First-principles data

At the HSE06 hybrid DFT level, α-boron (+1.6% [11-20] uniaxial strain) shows a mean transverse strain of -0.237 %.